Computed values

[r2SCAN+U] trigonal NaAc3Co2O9 in P321: AFM ordering temperature (T_N) = 20 K, magnetic ordering temperature in the mean-field approximation = 35 K, paramagnetic Curie temperature θ_p = 29 K, bandwidth of the spin-wave dispersion = 36 meV, largest spin-wave velocity = 1.7 km/s, lowest spin-wave speed c_min = 1.4 km/s
[r2SCAN+U] LaCoB3O7 in Cmme: AFM ordering temperature (T_N) = 13 K, magnetic ordering temperature in the mean-field approximation = 18 K, paramagnetic Curie temperature θ_p = -20 K, bandwidth of the spin-wave dispersion = 3.3 meV, largest spin-wave velocity = 2.3 km/s, lowest spin-wave speed c_min = 0.72 km/s